| Compound | Symmetry | Case | Theory | Remark | Surface formation energy [J/m2] |
|---|---|---|---|---|---|
| CdIn4As4Se (11-20) | R3m | 8.6 Å slab | r2SCAN+rVV10 | - | 0.6 |
| TlMo3Te3 | P63/m | (21-30) surface | GGA-PBEsol | - | 0.2 |
| CoAsS (010) | Pmn21 | 13.6 Å slab | vdW-DF2 | doubtful: it includes the strain energy of another functional's geometry | 1.2 |
| Ag2SO3 | P21/c | (110) surface | r2SCAN+rVV10 | perhaps lowered by a distortion | 0.5 |
| FeSb2O6 (110) | P42/mnm | terminated by 3 O, with Fe2Sb4O6 beneath | r²SCAN | - | 0.8 |
| La4As2O3S6 | Iba2 | (110) surface, ending in S over As, S and La | r²SCAN | - | 0.5 |
| Fe7Ge (211) | Im-3m | - | r2SCAN+rVV10 | - | 2.7 |
| UOsB4 (110) | Cmmm | terminated by 2 B, with U beneath | r²SCAN | - | 2.8 |